r2SCAN+rVV10 gives CuInSe2 (space group P2/m) a M_tot of 0.00 μB per formula unit.
MS-B86bl gives Al4MnPd5 (space group P4/mmm) (remark: not the ground state) a M_tot of 4.48 μB per formula unit.
r2SCAN predicts that Co2RhW (space group Cmcm) has a M_tot of 0.00 μB per formula unit.
PBEsol+SOC gives Fe3Co2Ni7 (space group C2) (remark: another spin order may be lower) a M_tot of 15.37 μB per formula unit.
r2SCAN+rVV10 predicts that Ce7N8Te2 (space group C2/m) has a M_tot of 0.00 μB per formula unit.
r2SCAN predicts that La2Ni4Zn5 (space group Fmmm) has a M_tot of 0.00 μB per formula unit.
r2SCAN+D4 gives Au3CuI4 (space group C2/m) a M_tot of 0.00 μB per formula unit.
rev-vdW-DF2 gives InS3Sb (space group Pnma) a M_tot of 0.00 μB per formula unit.